{"formula": "CaGaAlSe2S2", "sg": "P2_1, #4", "xc": "DFT (LDA)", "unit cell volume (14 atoms) [Å³]": 327.2, "volume per atom [Å³]": 23.37}
{"formula": "K2ClI", "sg": "P4/mmm", "xc": "MACE-MPA-0 (machine-learned potential)", "unit cell volume [Å³]": 160.9, "number of atoms in the cell": 4}
{"formula": "Pt3Al2", "sg": "P6_3/mmc, #194", "xc": "DFT-r2SCAN", "unit cell volume [Å³]": 329.0, "number of formula units Z": 4, "volume per atom [Å³]": 16.45}
{"formula": "Zr3N2", "sg": "R-3c, #167", "xc": "vdW-DF-cx", "unit cell volume (hexagonal axes) [Å³]": 425.7, "number of formula units Z": 6}
{"formula": "AgZrZnSn", "sg": "Pmmm, #47", "xc": "PET-MAD-S 1.6 (machine-learned potential)", "unit cell volume [Å³]": 75.35, "number of atoms in the cell": 4}
{"formula": "tetragonal BaNi2P4", "xc": "BEEF-vdW", "unit cell volume [Å³]": 252.4, "number of formula units Z": 2}
{"formula": "Ti4O5", "sg": "I4/m, #87", "xc": "DFT-r2SCAN", "unit cell volume (Z = 2) [Å³]": 180.2}
{"formula": "Ti6MoCo5", "sg": "Immm", "xc": "DFT-r2SCAN", "unit cell volume (24 atoms) [Å³]": 328.3, "volume per atom [Å³]": 13.68}
{"formula": "Rh2AgZn3", "sg": "P4/mmm, #123", "xc": "DFT-PBEsol", "unit cell volume [Å³]": 82.59, "number of atoms in the cell": 6}
{"formula": "Ag6NbSbSe6Te2", "sg": "R3m", "xc": "DFT-PBEsol", "unit cell volume (hexagonal axes, Z = 3) [Å³]": 1501}
{"formula": "Zr6CoAlSb", "sg": "P-62m", "xc": "MACE-MPA-0 (machine-learned potential)", "remark": "doubtful: it relaxed to a cell whose proportions differ from the given one's by over 8%", "unit cell volume [Å³]": 370.5, "number of formula units Z": 2}
{"formula": "Sn2Zn3O5", "sg": "Imm2, #44", "xc": "DFT-PBEsol", "unit cell volume (Z = 2) [Å³]": 302.0}
{"formula": "TaHS", "sg": "P-3m1", "xc": "DFT-PBEsol", "unit cell volume (6 atoms) [Å³]": 81.12}
{"formula": "BeCd2S2Se", "sg": "P3m1, #156", "xc": "DFT-PBE", "unit cell volume [Å³]": 138.5, "number of atoms in the cell": 6}
{"formula": "zircon-type GdVO4", "xc": "PET-OMat-S (machine-learned potential)", "unit cell volume [Å³]": 341.7, "number of atoms in the cell": 24, "volume per atom [Å³]": 14.24}
{"formula": "Mn2FeGa", "sg": "P4/mmm", "xc": "DFT-PBEsol", "unit cell volume (Z = 1) [Å³]": 46.34, "volume per atom [Å³]": 11.58}
{"formula": "Y3RuZn2", "sg": "P4/mmm", "xc": "r2SCAN+rVV10", "unit cell volume [Å³]": 128.1, "number of atoms in the cell": 6}
{"formula": "Cd3ZnS3Te", "sg": "Pm", "xc": "PET-MAD-S 1.6 (machine-learned potential)", "unit cell volume (8 atoms) [Å³]": 208.2}
{"formula": "hexagonal MnPtGa", "xc": "DFT-r2SCAN", "unit cell volume (6 atoms) [Å³]": 90.54}
{"formula": "AlB2-type CaGa2", "sg": "P6/mmm", "xc": "DFT-r2SCAN", "unit cell volume [Å³]": 68.46, "number of atoms in the cell": 3}
{"formula": "IrCu2Ti", "sg": "F-43m, #216", "xc": "DFT-PBEsol", "unit cell volume (16 atoms) [Å³]": 211.6, "volume per atom [Å³]": 13.23}
{"formula": "BaSr3N2FBr", "sg": "P2/m, #10", "xc": "SevenNet-0+D3(BJ) (machine-learned potential)", "unit cell volume (16 atoms) [Å³]": 363.6}
{"formula": "CsLiS", "sg": "P6_3/mmc, #194", "xc": "PET-OMAD-S+D3(BJ) (machine-learned potential)", "unit cell volume [Å³]": 150.0, "number of formula units Z": 2}
{"formula": "YBi2O4Br", "sg": "P4/mmm, #123", "xc": "MACE-MPA-0+D3(BJ) (machine-learned potential)", "unit cell volume [Å³]": 137.9, "number of formula units Z": 1, "volume per atom [Å³]": 17.23}
{"formula": "rock-salt ScN", "xc": "DFT (LDA)", "unit cell volume [Å³]": 87.27, "number of atoms in the cell": 8}
{"formula": "Hf26N35", "sg": "C2/m, #12", "xc": "DFT-r2SCAN", "unit cell volume [Å³]": 1587, "number of atoms in the cell": 122}
{"formula": "K2NaAlF6", "sg": "Fm-3m, #225", "xc": "r2SCAN+rVV10", "unit cell volume (Z = 4) [Å³]": 518.4}
{"formula": "ScNbMnFe", "sg": "F-43m, #216", "xc": "DFT-PBEsol", "unit cell volume (16 atoms) [Å³]": 225.4}
{"formula": "Ge(SeO3)2", "sg": "P21/c", "xc": "DFT-PBE", "unit cell volume [Å³]": 267.7, "number of formula units Z": 2}
{"formula": "K(HF)2(BF4)", "sg": "C2/c", "xc": "r2SCAN+rVV10", "unit cell volume (Z = 4) [Å³]": 501.2}
{"formula": "Sc6Fe3Zn3BC2", "sg": "C2/m, #12", "xc": "PET-OMat-S (machine-learned potential)", "unit cell volume [Å³]": 463.7, "number of atoms in the cell": 30}
{"formula": "Ba2AuP", "sg": "R3m, #160", "xc": "DFT-r2SCAN", "unit cell volume (hexagonal axes) [Å³]": 442.4, "number of atoms in the cell": 12, "volume per atom [Å³]": 36.87}